DFT results

trigonal BaZrTeO6 [P-31c], at 300 K | DFT-r2SCAN | phonon thermal conductivity along the a axis 4.5 W/m·K | κ_L,b 4.5 W/m·K | LTC along the c-axis 2.8 W/m·K
hexagonal BaGeSi3O9 [P-6c2], at 600 K | DFT-r2SCAN | phonon thermal conductivity along the a axis 2.0 W/m·K | κ_L,b 2.0 W/m·K | LTC along the c-axis 3.7 W/m·K
rhombohedral SrCo(SeO4)2 [R-3], at 300 K | r²SCAN+U | phonon thermal conductivity along the a axis 1.5 W/m·K | κ_L,b 1.5 W/m·K | LTC along the c-axis 1.3 W/m·K
SnN2 [Pa-3], at 300 K | DFT-r2SCAN | κ_lat 57 W/m·K | lattice thermal conductivity without isotope scattering 64 W/m·K | lattice thermal conductivity of a polycrystal with 100 nm grains 19 W/m·K | phononic thermal diffusivity 22 mm²/s | C_V/V 2.56 MJ/(m³ K) | heat-capacity-weighted phonon–phonon linewidth in per cent of frequency 0.48
trigonal Sr2H3I [P-3m1], at 300 K | DFT-r2SCAN | κ_lat 2.0 W/m·K | lattice thermal conductivity without isotope scattering 2.0 W/m·K | lattice thermal conductivity of a polycrystal with 100 nm grains 1.7 W/m·K | phononic thermal diffusivity 1.4 mm²/s | C_V/V 1.40 MJ/(m³ K) | heat-capacity-weighted phonon–phonon linewidth in per cent of frequency 5.1
Ba3P14 [P21/c], at 600 K | DFT-r2SCAN | phonon thermal conductivity along the a axis 0.53 W/m·K | κ_L,b 0.41 W/m·K | LTC along the c-axis 0.46 W/m·K
monoclinic Sr3In2As4 [C2/c], at 300 K | r²SCAN+rVV10 | phonon thermal conductivity along the a axis 1.2 W/m·K | κ_L,b 1.2 W/m·K | LTC along the c-axis 0.90 W/m·K
orthorhombic digold trioxide [Fdd2], at 600 K | DFT-r2SCAN | κ_lat 15 W/m·K | lattice thermal conductivity without isotope scattering 16 W/m·K | lattice thermal conductivity of a polycrystal with 100 nm grains 8.7 W/m·K | phononic thermal diffusivity 5.3 mm²/s | C_V/V 2.90 MJ/(m³ K) | heat-capacity-weighted phonon–phonon linewidth in per cent of frequency 1.6
tetragonal ScGeSbO6 [P42nm], at 600 K | DFT-r2SCAN | phonon thermal conductivity along the a axis 8.7 W/m·K | κ_L,b 8.7 W/m·K | LTC along the c-axis 10 W/m·K
rhombohedral K3Sc3SnS8 [R-3m], at 600 K | DFT-r2SCAN | κ_lat 1.5 W/m·K | lattice thermal conductivity without isotope scattering 1.5 W/m·K | lattice thermal conductivity of a polycrystal with 100 nm grains 1.3 W/m·K | phononic thermal diffusivity 0.87 mm²/s | C_V/V 1.66 MJ/(m³ K) | heat-capacity-weighted phonon–phonon linewidth in per cent of frequency 4.7
MnAlSi [I4mm], at 600 K | DFT-r2SCAN | κ_lat 16 W/m·K | lattice thermal conductivity without isotope scattering 17 W/m·K | lattice thermal conductivity of a polycrystal with 100 nm grains 13 W/m·K | phononic thermal diffusivity 5.0 mm²/s | C_V/V 3.31 MJ/(m³ K) | heat-capacity-weighted phonon–phonon linewidth in per cent of frequency 1.1
GeSiSe3 [P-31m], at 600 K | r²SCAN+rVV10 (remark: metallic, and in good metals electrons carry most of the heat; the lattice part leaves out scattering by electrons, so may be too high) | κ_lat 1.4 W/m·K | lattice thermal conductivity without isotope scattering 1.4 W/m·K | lattice thermal conductivity of a polycrystal with 100 nm grains 1.1 W/m·K | phononic thermal diffusivity 0.78 mm²/s | C_V/V 1.74 MJ/(m³ K) | heat-capacity-weighted phonon–phonon linewidth in per cent of frequency 6.3
hexagonal Zn2InGaO5 [P63/mmc], at 300 K | DFT-r2SCAN | κ_lat 23 W/m·K | lattice thermal conductivity without isotope scattering 24 W/m·K | lattice thermal conductivity of a polycrystal with 100 nm grains 11 W/m·K | phononic thermal diffusivity 8.4 mm²/s | C_V/V 2.77 MJ/(m³ K) | heat-capacity-weighted phonon–phonon linewidth in per cent of frequency 1.3
Ag3BiCd2O6 [C2/m], at 300 K | DFT-r2SCAN | phonon thermal conductivity along the a axis 3.4 W/m·K | κ_L,b 3.7 W/m·K | LTC along the c-axis 8.1 W/m·K
tetragonal CaLa2S2F4 [I4/mmm], at 600 K | DFT-r2SCAN | κ_lat 2.0 W/m·K | lattice thermal conductivity without isotope scattering 2.0 W/m·K | lattice thermal conductivity of a polycrystal with 100 nm grains 1.7 W/m·K | phononic thermal diffusivity 0.83 mm²/s | C_V/V 2.34 MJ/(m³ K) | heat-capacity-weighted phonon–phonon linewidth in per cent of frequency 7.0
black elemental phosphorus, at 600 K | r²SCAN+rVV10 | κ_lat 19 W/m·K | lattice thermal conductivity without isotope scattering 19 W/m·K | lattice thermal conductivity of a polycrystal with 100 nm grains 13 W/m·K | phononic thermal diffusivity 9.7 mm²/s | C_V/V 2.00 MJ/(m³ K) | heat-capacity-weighted phonon–phonon linewidth in per cent of frequency 0.96